Simulation summary

- tetragonal VSrHO$_{2}$ (P4/mmm): r2SCAN root-mean-square displacement of hydrogen along the c axis at 298 K 0.108 Å, rms displacement of H perpendicular to c at 298 K 0.164 Å
- rhombohedral BiAgBa$_{3}$O$_{6}$ (R$\bar{3}$c): r2SCAN root-mean-square displacement of silver along the c axis at 298 K 0.082 Å, rms displacement of Ag perpendicular to c at 298 K 0.190 Å, root-mean-square displacement of barium along the c axis at 298 K 0.091 Å, rms displacement of Ba perpendicular to c at 298 K 0.090 Å, root-mean-square displacement of bismuth along the c axis at 298 K 0.068 Å, rms displacement of Bi perpendicular to c at 298 K 0.071 Å
- NiGa2TeO6 (C2/c): r2SCAN+U rms vibrational amplitude of Ni in the a direction at 298 K 0.078 Å, square root of the b-axis mean-square displacement of Ni at 298 K 0.073 Å, root-mean-square displacement of nickel along the c axis at 298 K 0.071 Å, rms vibrational amplitude of Ga in the a direction at 298 K 0.071 Å, square root of the b-axis mean-square displacement of Ga at 298 K 0.080 Å, root-mean-square displacement of gallium along the c axis at 298 K 0.068 Å
- orthorhombic TaCuAg$_{2}$S$_{4}$ (Pmn2$_{1}$): r2SCAN rms vibrational amplitude of Ag in the a direction at 298 K 0.221 Å, square root of the b-axis mean-square displacement of Ag at 298 K 0.183 Å, root-mean-square displacement of silver along the c axis at 298 K 0.161 Å, rms vibrational amplitude of Cu in the a direction at 298 K 0.162 Å, square root of the b-axis mean-square displacement of Cu at 298 K 0.160 Å, root-mean-square displacement of copper along the c axis at 298 K 0.144 Å
- trigonal GaBaGeH (P3m1): r2SCAN root-mean-square displacement of hydrogen along the c axis at 298 K 0.146 Å, rms displacement of H perpendicular to c at 298 K 0.155 Å
- triclinic FeN$_{4}$H$_{10}$S$_{2}$O$_{8}$ (P$\bar{1}$): r2SCAN+U+rVV10 rms vibrational amplitude of Fe in the a direction at 298 K 0.100 Å, square root of the b-axis mean-square displacement of Fe at 298 K 0.107 Å, rms vibrational amplitude of N in the a direction at 298 K 0.117 Å, square root of the b-axis mean-square displacement of N at 298 K 0.120 Å
- NaBC4O8 (Cmcm): r2SCAN rms vibrational amplitude of Na in the a direction at 298 K 0.230 Å, square root of the b-axis mean-square displacement of Na at 298 K 0.116 Å, root-mean-square displacement of sodium along the c axis at 298 K 0.159 Å, rms vibrational amplitude of B in the a direction at 298 K 0.139 Å, square root of the b-axis mean-square displacement of B at 298 K 0.096 Å, root-mean-square displacement of boron along the c axis at 298 K 0.121 Å
- monoclinic CaFe$_{3}$O$_{13}$P$_{3}$ (P2$_{1}$/m): r2SCAN+U rms vibrational amplitude of P in the a direction at 298 K 0.079 Å, square root of the b-axis mean-square displacement of P at 298 K 0.064 Å, root-mean-square displacement of phosphorus along the c axis at 298 K 0.068 Å, rms vibrational amplitude of O in the a direction at 298 K 0.104 Å, square root of the b-axis mean-square displacement of O at 298 K 0.094 Å, root-mean-square displacement of oxygen along the c axis at 298 K 0.094 Å
- BaAgB9O15 (R3c): r2SCAN root-mean-square displacement of oxygen along the c axis at 298 K 0.112 Å, rms displacement of O perpendicular to c at 298 K 0.123 Å
- monoclinic BaCO$_{3}$ (C2/c): r2SCAN rms vibrational amplitude of O in the a direction at 298 K 0.158 Å, square root of the b-axis mean-square displacement of O at 298 K 0.133 Å, root-mean-square displacement of oxygen along the c axis at 298 K 0.155 Å
- (HNO3)(XeF2) (Pnma): r2SCAN+rVV10 rms vibrational amplitude of H in the a direction at 298 K 0.186 Å, square root of the b-axis mean-square displacement of H at 298 K 0.246 Å, root-mean-square displacement of hydrogen along the c axis at 298 K 0.203 Å, rms vibrational amplitude of O in the a direction at 298 K 0.161 Å, square root of the b-axis mean-square displacement of O at 298 K 0.238 Å, root-mean-square displacement of oxygen along the c axis at 298 K 0.187 Å
- orthorhombic AlZr$_{3}$N (Cmcm): r2SCAN rms vibrational amplitude of Zr in the a direction at 298 K 0.059 Å, square root of the b-axis mean-square displacement of Zr at 298 K 0.063 Å, root-mean-square displacement of zirconium along the c axis at 298 K 0.061 Å, rms vibrational amplitude of Al in the a direction at 298 K 0.086 Å, square root of the b-axis mean-square displacement of Al at 298 K 0.071 Å, root-mean-square displacement of aluminum along the c axis at 298 K 0.068 Å